DFT results

1. orthorhombic La4RhLi3 in Pmm2: PET-MAD-S 1.6 (machine-learned potential) (remark: doubtful: it relaxed to a cell whose proportions differ from the given one's by over 8%) formation energy per atom -0.13 eV per atom
2. Co4Ni4Pd in Cmcm: r2SCAN meta-GGA formation energy per atom 0.02 eV per atom
3. tetragonal VMo4Cr in P4/mmm: r2SCAN meta-GGA formation energy per atom 0.01 eV per atom
4. Cd2SnSe3 in P-3m1: MACE-MPA-0 (machine-learned potential) formation energy per atom -0.47 eV per atom
5. orthorhombic Rb2LiCuCl4 in Fddd: r2SCAN+rVV10 formation energy per atom -1.82 eV per atom
6. orthorhombic LaBC in P2_12_12_1: r2SCAN meta-GGA formation energy per atom -0.49 eV per atom
7. CdWN2 in P63mc, no spin: r2SCAN+rVV10 formation energy per atom -0.24 eV per atom
8. Rb2K3LiO2Te in Pmm2: HSE06 hybrid DFT (remark: doubtful: it includes the strain energy of another functional's geometry) formation energy per atom -1.17 eV per atom
9. tetragonal TiRhPdSn in I-4m2: r2SCAN meta-GGA formation energy per atom -0.66 eV per atom
10. orthorhombic BaY3InSi2 in Pnma: r2SCAN meta-GGA formation energy per atom -0.63 eV per atom
11. Zr3W2GaC4 in P63/mmc: r2SCAN meta-GGA formation energy per atom -0.58 eV per atom
12. monoclinic CsRbTlInTe2 in Pm: HSE06 hybrid DFT formation energy per atom -0.69 eV per atom